formula & symmetry & system & method & remark & result \\
\hline
YI3 & P63/m & on the lattice of NpI3 & DFT-r2SCAN & without LO-TO splitting & ω_max(Γ) 134 cm^-1 \\
Ca₅Pt₂Sn₅ & C2/m & - & DFT-r2SCAN & - & reflectance at 450 nm 50 %; reflectance at 550 nm 43 %; reflectance at 633 nm 38 %; reflectance at 650 nm 39 % \\
Ca₂Ga₁.₂₈₆Al₀.₇₁₄O₅ & Ima2 & random alloy & DFT-r2SCAN & - & alloy formation energy relative to the end members 1.9 meV atom⁻¹; Ω (regular solution model) 0.037 eV per shared site; density 4.21 g/cm³; excess volume relative to Vegard's law 0.0 % \\
MnNb₂S₆ & C2/m & - & r2SCAN+rVV10 & - & phonon contribution to the Helmholtz free energy (T = 50 K) 46 meV atom⁻¹; phonon contribution to the Helmholtz free energy (T = 100 K) 44 meV atom⁻¹; phonon contribution to the Helmholtz free energy (T = 200 K) 32 meV atom⁻¹; phonon contribution to the Helmholtz free energy (T = 298 K) 11 meV atom⁻¹; phonon contribution to the Helmholtz free energy (T = 600 K) -94 meV atom⁻¹; phonon contribution to the Helmholtz free energy (T = 1000 K) -292 meV atom⁻¹ \\
NbP₂S₈ & P-4n2 & - & r2SCAN shifted to the HSE06 gap & - & calculated E_onset − Eg 0.18 eV; photon energy at which the direct absorption coefficient reaches 10 μm⁻¹ 3.55 eV; α_direct at λ = 589 nm 0.00 per μm; ideal solar cell efficiency for a 0.5 μm thick absorber with direct absorption only 9.6 % \\
Pd₉Cu₃B₅ & P-62m & - & DFT-r2SCAN & - & density of states at the Fermi level 0.24 per eV per atom \\
Sr2SnO4 & Pbam & - & DFT-r2SCAN & - & high-frequency dielectric constant ε∞ 3.68; ε_ionic 8.12; refraction index 1.92; optical anisotropy Δn 0.070; R (below Eg) 0.099; αe 11.7 Å³ per formula unit \\
Mo₂Sn₂PtS₁₀ & P-3m1 & - & r2SCAN+rVV10 & - & lowest optical-branch frequency at the BZ center (negative for an imaginary mode) 17.73 cm^-1 \\
C₁₂H₁₄O₃ & P-1 & - & DFT-HSE06 & - & calculated minimum vertical gap between the valence and conduction bands 5.30 eV; calculated fundamental gap including spin–orbit effects 5.22 eV \\
G-phase Sc₆Ni₇Al₁₆ & - & - & DFT-r2SCAN & - & density of states at the Fermi level 0.54 per eV per atom \\
Sc3Mn4Ge4 & Immm & - & DFT-r2SCAN & - & 44 component of the elastic stiffness tensor in Voigt notation 48.3 GPa; 55 component of the elastic stiffness tensor in Voigt notation 57.2 GPa; 66 component of the elastic stiffness tensor in Voigt notation 79.0 GPa \\
Ta₂V₂AuC₃ & P6₃/mmc & - & DFT-r2SCAN & - & bulk elastic modulus 228 GPa \\